Simulation summary

## Ga5Al3 (C2/m)
r²SCAN results
interband imaginary permittivity ε″ at 3 eV: 4.0
interband imaginary permittivity ε″ at 5 eV: 0.81

## Sc3Co2In (P4/mmm)
r²SCAN results
interband imaginary permittivity ε″ at 0.5 eV: 33
interband imaginary permittivity ε″ at 0.75 eV: 26
interband imaginary permittivity ε″ at 1 eV: 20
interband imaginary permittivity ε″ at 1.25 eV: 13
interband imaginary permittivity ε″ at 1.5 eV: 14
interband imaginary permittivity ε″ at 2 eV: 17

## MgFeRuP2 (I-4m2)
r²SCAN results
interband imaginary permittivity ε″ at 3 eV: 11
interband imaginary permittivity ε″ at 5 eV: 11

## Sr3Pd7Au2 (R-3m)
r²SCAN results
interband imaginary permittivity ε″ at 3 eV: 10
interband imaginary permittivity ε″ at 5 eV: 5.2

## CaNi6Sn6 (Immm)
r²SCAN results
interband imaginary permittivity ε″ at 3 eV: 16
interband imaginary permittivity ε″ at 5 eV: 11

## Y2ZnSi3 (Imm2)
r²SCAN results
interband imaginary permittivity ε″ at 3 eV: 14
interband imaginary permittivity ε″ at 5 eV: 8.9

## Ba3Al2Sn2 (Immm)
r²SCAN results
interband imaginary permittivity ε″ at 0.5 eV: 3.7
interband imaginary permittivity ε″ at 0.75 eV: 8.0
interband imaginary permittivity ε″ at 1 eV: 10
interband imaginary permittivity ε″ at 1.25 eV: 11
interband imaginary permittivity ε″ at 1.5 eV: 12
interband imaginary permittivity ε″ at 2 eV: 14

## Lu3Cu4Ge4 (Immm)
r²SCAN results
interband imaginary permittivity ε″ at 0.5 eV: 39
interband imaginary permittivity ε″ at 0.75 eV: 23
interband imaginary permittivity ε″ at 1 eV: 14
interband imaginary permittivity ε″ at 1.25 eV: 14
interband imaginary permittivity ε″ at 1.5 eV: 14
interband imaginary permittivity ε″ at 2 eV: 18

## BaAg3Si (I4mm)
r²SCAN results
interband imaginary permittivity ε″ at 3 eV: 7.9
interband imaginary permittivity ε″ at 5 eV: 4.6

## ScHfZr2N (P4/mmm)
r²SCAN results
interband imaginary permittivity ε″ at 0.5 eV: 79
interband imaginary permittivity ε″ at 0.75 eV: 43
interband imaginary permittivity ε″ at 1 eV: 29
interband imaginary permittivity ε″ at 1.25 eV: 22
interband imaginary permittivity ε″ at 1.5 eV: 18
interband imaginary permittivity ε″ at 2 eV: 14

## Mg3Pd7 (C2/m)
r²SCAN results
interband imaginary permittivity ε″ at 0.5 eV: 62
interband imaginary permittivity ε″ at 0.75 eV: 40
interband imaginary permittivity ε″ at 1 eV: 29
interband imaginary permittivity ε″ at 1.25 eV: 27
interband imaginary permittivity ε″ at 1.5 eV: 24
interband imaginary permittivity ε″ at 2 eV: 20

## ScZr5Ir6 (C2/m)
r²SCAN results
interband imaginary permittivity ε″ at 0.5 eV: 58
interband imaginary permittivity ε″ at 0.75 eV: 42
interband imaginary permittivity ε″ at 1 eV: 31
interband imaginary permittivity ε″ at 1.25 eV: 31
interband imaginary permittivity ε″ at 1.5 eV: 28
interband imaginary permittivity ε″ at 2 eV: 22